{"formula": "Nb6C5N", "sg": "P-31m", "xc": "GGA-PBEsol", "unit cell volume (Z = 1) [Å³]": 130.5}